Calculated properties

(100) Ti3PtGa2 surface [P4/mmm], PtGa2-terminated, with 3 Ti beneath by r2SCAN => vacuum work function 4.8 eV
La4Cu3In [Pmm2] by r2SCAN => ρλ product along the least favorable axis 31.4 ×10⁻¹⁶ Ω m²
C13H15NO [P-1] by r²SCAN+rVV10 => calculated minimum direct band gap 3.78 eV
wurtzite magnesium selenide by PBEsol (remark: without LO-TO splitting) => highest-frequency Γ mode without LO–TO splitting 287 cm⁻¹